Calculations on the SrCd4Sn2(211) surface [P42/mnm] with DFT-r2SCAN (remark: on (211), C next to Sr, H to Sn and Sr) yield a dissociative adsorption barrier of gas-phase CH4 (r2SCAN) of 1.953 eV, a CH4 dissociation barrier relative to the adsorbed molecule at the r2SCAN level of 2.12 eV and a transition-state energy ETS for dissociative adsorption of CH4 (r²SCAN) of 1.95 eV.

Calculations on the (001) surface of Ti3B4 [Immm] with DFT-r2SCAN (remark: on (001), C next to Ti, H to B and Ti) yield a dissociative adsorption barrier of gas-phase CH4 (r2SCAN) of 0.697 eV and a transition-state energy ETS for dissociative adsorption of CH4 (r²SCAN) of 0.70 eV.